{"formula": "NaBa2O6I", "sg": "#225", "xc": "DFT-PBEsol", "unit cell volume (40 atoms) [Å³]": 579.1}
{"formula": "Cu2Se3", "sg": "#12", "xc": "r²SCAN+rVV10", "unit cell volume (20 atoms) [Å³]": 397.8, "volume per atom [Å³]": 19.89}
{"formula": "La2CoZnC", "sg": "#123", "xc": "DFT (r2SCAN)", "unit cell volume (Z = 1) [Å³]": 106.0}
{"formula": "MgAg2SiTe3S", "sg": "#8", "xc": "DFT (r2SCAN)", "unit cell volume (16 atoms) [Å³]": 456.4}
{"formula": "V6O", "sg": "#162", "xc": "DFT-PBEsol", "unit cell volume (Z = 1) [Å³]": 84.76}
{"formula": "Ti3Nb2Fe4CuAs5", "sg": "I-4m2", "xc": "DFT (r2SCAN)", "unit cell volume (30 atoms) [Å³]": 450.6}
{"formula": "ordered Hg0.6Zn0.4Te", "sg": "#5", "xc": "SevenNet-l3i5 (machine-learned potential)", "unit cell volume [Å³]": 675.0, "number of atoms in the cell": 20}
{"formula": "Sc3GaN", "sg": "#221", "xc": "DFT (LDA)", "unit cell volume (5 atoms) [Å³]": 78.96, "volume per atom [Å³]": 15.79}
{"formula": "Mg3Y2O6", "sg": "R3m", "xc": "DFT (r2SCAN)", "unit cell volume (hexagonal axes) [Å³]": 449.9, "number of formula units Z": 3}
{"formula": "NbAl", "sg": "#194", "xc": "vdW-DF2", "unit cell volume [Å³]": 72.63, "number of atoms in the cell": 4}
{"formula": "Au3InBi2", "sg": "I4/mmm", "xc": "hybrid DFT (HSE06)", "unit cell volume (Z = 2) [Å³]": 300.0, "volume per atom [Å³]": 25.00}
{"formula": "WTe2 (tungsten telluride)", "sg": "#160", "xc": "r²SCAN+D4", "unit cell volume (hexagonal axes, 9 atoms) [Å³]": 235.2}